Calculated properties

Sr-Hf-Ir-Al compound SrHfIr2Al (#119)
functional: PBEsol
softest optical mode frequency at q = 0 (negative if unstable): 104.2 1/cm
basal-plane resistivity due to electron-phonon scattering at 300 K: 23.90 micro-ohm cm
ρc (phonon-limited, 300 K): 22.38 micro-ohm cm
EPC constant λ: 0.279
electron mean free path at 300 K: 8.436 nm

Rh-Cu-Al compound Rh2CuAl (#225)
functional: HSE06
softest optical mode frequency at q = 0 (negative if unstable): 192.9 1/cm

Ag2GeHgTe4 (#82), (001) biaxial strain, ε∥ = +1.5%, ε⊥ = 0
functional: MACE-MPA-0 (machine-learned potential)
softest optical mode frequency at q = 0 (negative if unstable): 28.58 1/cm

Ti-Mo-Mn compound TiMo2Mn (#216), at the lattice parameters of WMo2Mn
functional: PBEsol
softest optical mode frequency at q = 0 (negative if unstable): 223.5 1/cm

CdS2TeZn2 (#44)
functional: PBEsol
softest optical mode frequency at q = 0 (negative if unstable): 44.71 1/cm
κl,avg (300 K): 6.363 W/m-K
lattice thermal conductivity (κxx + κyy + κzz)/3 at 300 K with one isotope per element: 6.572 W/m-K

cesium lead fluoride (Cs2PbF6) (#164)
functional: PBEsol
softest optical mode frequency at q = 0 (negative if unstable): 51.30 1/cm
mean high-frequency relative permittivity: 2.480
n∞ (orientational average): 1.575
extraordinary minus ordinary refractive index: -0.028

chalcopyrite AIS (#122), +2% strain along [100], no Poisson relaxation
functional: HISS
softest optical mode frequency at q = 0 (negative if unstable): 43.51 1/cm

calcium copper silicide (CaCuSi2) (#194)
functional: MACE-MPA-0 (machine-learned potential)
softest optical mode frequency at q = 0 (negative if unstable): 63.02 1/cm

aluminum gallium nitride (Al4GaN5) (#71)
functional: PBEsol
softest optical mode frequency at q = 0 (negative if unstable): 168.5 1/cm
mean high-frequency relative permittivity: 5.647
n∞ (orientational average): 2.376

layered perovskite strontium pyroniobate (#36)
functional: HSE06
softest optical mode frequency at q = 0 (negative if unstable): 48.86 1/cm

V-Co compound VCo3 (#221)
functional: HSE06
softest optical mode frequency at q = 0 (negative if unstable): 211.2 1/cm

tantalum niobium nitride (TaNb2N) (#65)
functional: r2SCAN
softest optical mode frequency at q = 0 (negative if unstable): 104.5 1/cm

indium aluminum arsenide (In5AlAs6) (#156), -1.5% uniaxial deformation along [1-100]
functional: PBEsol
softest optical mode frequency at q = 0 (negative if unstable): 27.55 1/cm

Ba2Zn2AsSbF2 (P4mm), -1% uniaxial strain along [100]
functional: PET-MAD-S 1.6 (machine-learned potential)
softest optical mode frequency at q = 0 (negative if unstable): 64.00 1/cm

HfAlSi (Fdd2)
functional: PET-OMAD-S (machine-learned potential)
softest optical mode frequency at q = 0 (negative if unstable): 80.50 1/cm

Ti-Ta-Co compound TiTa4Co5 (#123)
functional: PBEsol
softest optical mode frequency at q = 0 (negative if unstable): 46.93 1/cm